Q: What does DFT-r2SCAN give for monoclinic B2EuF8 (C2/m)?
A: The E_hull is 0.0 meV atom⁻¹, the E_coh per atom is 5.39 eV per atom and the ρ_calc is 4.27 g/cm3.

Task: estimate the DFT-r2SCAN result for NaTcO(PO4) (C2/c).
Answer: E_hull 0.0 meV atom⁻¹, E_coh per atom 5.26 eV per atom and ρ_calc 4.17 g/cm3

Q: What does r2SCAN+rVV10 give for RbTlPb2I6 (R3)?
A: The E_hull is 52 meV atom⁻¹, the E_coh per atom is 2.70 eV per atom, the ρ_calc is 5.28 g/cm3 and the SOC-corrected formation energy is -0.820 eV per atom.

Measurements on Ag2Se (P212121) find a cohesive energy of 2.91 eV per atom (heats of formation) and a density of 8.216 g/cm³ (288 K).
Q: What does r2SCAN+rVV10 give for tetragonal Ag2Se (P4/nmm)?
A: The E_hull is 50 meV atom⁻¹, the E_coh per atom is 3.09 eV per atom and the ρ_calc is 7.02 g/cm3.

Task: estimate the r2SCAN+rVV10 result for monoclinic Br4SnYb (P2/m).
Answer: E_hull 52 meV atom⁻¹, E_coh per atom 3.43 eV per atom, ρ_calc 5.18 g/cm3 and SOC-corrected formation energy -1.464 eV per atom

Q: What does r2SCAN+rVV10 give for triclinic Br6CdTl2Zn (P1)?
A: The E_hull is 58 meV atom⁻¹, the E_coh per atom is 2.62 eV per atom, the ρ_calc is 5.58 g/cm3 and the SOC-corrected formation energy is -0.922 eV per atom.

Q: What does DFT-r2SCAN give for tetragonal CuF6Tl2Zn (I4/mmm)?
A: The E_hull is 8 meV atom⁻¹, the E_coh per atom is 3.60 eV per atom, the ρ_calc is 7.55 g/cm3 and the SOC-corrected formation energy is -2.081 eV per atom.

Q: What does r2SCAN+rVV10 give for SbF5 (I4/m)?
A: The E_hull is 0.0 meV atom⁻¹, the E_coh per atom is 3.64 eV per atom, the ρ_calc is 4.55 g/cm3 and the SOC-corrected formation energy is -2.430 eV per atom.